VNbO4 in I4_1/a by PBEsol+DMFT -> max. long-lived d moment (PM state) 1.940 Bohr magnetons, max. d-shell μ_inst 2.147 Bohr magnetons
CuInZrS3 in Cmcm by HSE06 with spin–orbit coupling -> S_undoped(600 K) 170 μV/K, S_undoped(900 K) 109 μV/K
SrAl2Ge2O8 in P-3, temperature: 600 K by r2SCAN meta-GGA -> lattice thermal conductivity 2.4 W/m-K, lattice thermal conductivity κ_pure of isotopically pure material 2.4 W/m-K, lattice thermal conductivity including grain-boundary scattering (100 nm grains) 2.1 W/m-K, lattice thermal diffusivity αL 0.95 mm²/s, isochoric heat capacity Cv 2.53 MJ/(m³ K), heat-capacity-weighted relative anharmonic linewidth (% of phonon frequency) 4.4
HfSe3 in P21/m, -0.75% uniaxial strain along [010] by HSE06+D3(BJ) -> calculated minimum direct band gap 0.936 eV, elastic strain energy 0.597 meV atom⁻¹, applied uniaxial stress (σ > 0 for tension) -1.062 GPa
Tl3Dy2SbTe6 in C2/m by r²SCAN+rVV10 -> electron effective mass at 2° from [10−1] 0.092 m_0, electron effective mass at 3° from [101] 0.52 m_0, b-axis electron effective mass 0.55 m_0
Cs2RbZnF6 in Fm-3m by r2SCAN meta-GGA -> ΔEf -2.63 eV atom⁻¹
HfCuGe in P6_3/mmc by GGA-PBEsol -> lowest zone-center optical phonon frequency (negative if imaginary) 51.69 cm-1
largely disordered PbZr deposited on a-Al2O3, with 4.5 interfacial O atoms per nm² by r2SCAN meta-GGA (remark: a learned potential made the glass; this method failed its lab check) -> effective work function 3.928 eV
Sr4Cr3O9 in P1 by r²SCAN+U -> energy above the hull (EAH) 10 meV atom⁻¹, density ρ 5.16 g cm⁻³
Sr3PdIn3Ge2 in P-62m by r2SCAN meta-GGA -> dip position in the reflection spectrum 450 nm, R at the reflectance dip 46 %
Rb2GeBr4 in I4/mmm by r²SCAN+rVV10 shifted to the HSE06 gap -> calculated excess of the optical onset over the energy gap 0.00 eV, α_direct at λ = 589 nm 11 per μm, η_max of an ideal 0.5 μm thick solar cell (direct transitions only) 31.2 %
Sc3Co2ZnIn3 in P-62m by r2SCAN meta-GGA -> calculated electronic band gap 0.00 eV
Hg2WO4 in C2/c by r²SCAN+rVV10 -> ΔEf -1.51 eV atom⁻¹ [experimental value: Hg2WO4 (phase not stated): formation enthalpy = -1.42 eV/atom (298 K)]
NpO2F2 in R-3m by r²SCAN+rVV10 and HSE06 -> static dielectric constant κ 5.9
potassium sulfide (111) on beryllium oxide (10-10) by r²SCAN+rVV10 -> separation work 0.54 J/m^2, minimum interfacial distance 2.68 Å, interface dipole -1.86 eV
Cu2CdSiSeS3 in Cm, nitrogen at the sulfur position, site at 0.89 0 0.74, multiplicity 2, Wyckoff letter a by r²SCAN with HSE06 band edges (remark: further charges may be stable) -> number of unpaired electrons in the 0 charge state 1, number of unpaired electrons in the -1 charge state 0.00